Y2Mg2Ru (I4/mmm) by DFT (r2SCAN) => unit-cell volume 238.5 Å³, number of atoms in the cell 10, volume per atom 23.85 Å³
tetragonal RbSnTe2 (I4/mcm, tetragonal) by PET-OMat-S (machine-learned potential) => unit-cell volume (Z = 4) 630.0 Å³
SrCu4Sn2 (I4/mcm) by PET-OMat-S (machine-learned potential) => unit-cell volume 529.1 Å³, number of atoms in the cell 28
orthorhombic CS2 (carbon bisulfide) (Cmce, orthorhombic) by r2SCAN+D3(BJ) => unit-cell volume (Z = 4) 308.9 Å³, volume per atom 25.74 Å³